Formula; Space group; Functional; Remark; Result
Au2Cd3; P-3m1, No. 164; optB88-vdW; -; "cell volume (Z = 1) 109.5 Å³; volume per atom 21.89 Å³"
Ag2In2TeSe3; C2, No. 5; r²SCAN; -; "volume of the conventional unit cell 472.0 Å³; number of formula units Z 2; volume per atom 29.50 Å³"
NbCo6Al5; Cmmm; r²SCAN; -; cell volume (Z = 2) 288.7 Å³
AuCl; P63mc, No. 186; PBEsol+U; -; "unit-cell volume (4 atoms) 86.26 Å³; volume per atom 21.57 Å³"
Ruddlesden-Popper Sr3Hf2O7; Cmc21, No. 36; r²SCAN; -; "conventional cell volume 699.4 Å³; number of atoms in the cell 48"
hcp Cr; P63/mmc; PBE; -; "unit cell volume 23.77 Å³; number of atoms in the cell 2"
Sc4PbAsTe2; P2/m, No. 10; PBEsol; -; "volume of the unit cell 189.0 Å³; number of formula units Z 1"
PtNi4Cu5; P4/mmm, No. 123; EAM (force field); doubtful: it relaxed to a cell whose proportions differ from the given one's by over 8%; "volume of the conventional unit cell 119.1 Å³; number of formula units Z 1"